Calculated properties

Crystal, Space group, Functional, Result
RbCuPu₂Se₄, "Cmcm, No. 63", r2SCAN+rVV10, effective mass of electrons along the crystallographic a axis 2.8 m₀; electron effective mass along c 12 m₀; electron effective mass along b 36 m₀
Na₃Dy₃SnSe₈, "R-3m, No. 166", r2SCAN+rVV10, me* (∥ ab) 0.19 m₀; electron effective mass along c 0.62 m₀
C₁₆H₁₄MnN₃O₄, "P-1, No. 2", r2SCAN+rVV10, electron effective mass me* at 2° from a 5.8 m₀; effective electron mass along a direction 6° from [010] 16 m₀
Mg₇Al₂₂O₄₀, "Cm, No. 8", r2SCAN, effective mass of electrons along the crystallographic a axis 0.41 m₀; electron effective mass along b 0.42 m₀; effective electron mass along c* 8.2 m₀
Co₂FeF₈, "Fmm2, No. 42", r2SCAN+U, effective mass of electrons along the crystallographic a axis 5.1 m₀; electron effective mass along b 7.8 m₀
Na₂NiNpO₆, "I4/mmm, No. 139", r2SCAN+U, me* (∥ ab) 1.1 m₀
C₇H₁₄O₆, "C2, No. 5", r2SCAN+rVV10, electron effective mass along b 1.6 m₀; effective mass of electrons along the crystallographic a axis 5.8 m₀; effective electron mass along c* 18 m₀
AcI₂F, "R3m, No. 160", r2SCAN+rVV10, me* (∥ ab) 0.53 m₀; electron effective mass along c 9.3 m₀
Ba2SnTe2Se2, P21/m, r2SCAN+rVV10, effective mass of electrons at an angle of 2° to the crystallographic c axis 0.19 m₀; electron effective mass along b 1.3 m₀; mn* at 2° to the bc-plane normal 1.4 m₀
BaSrZn₂O₂Te₂, "P3m1, No. 156", r2SCAN, me* (∥ ab) 0.19 m₀; electron effective mass along c 0.36 m₀
K₆BrF₅, "C2/m, No. 12", r2SCAN, effective mass of electrons at an angle of 11° to [101] 0.53 m₀; electron effective mass perpendicular to that direction 0.52 m₀
Ba4HfTi3O12, I4mm, r2SCAN, me* (∥ ab) 0.52 m₀; electron effective mass along c 8.5 m₀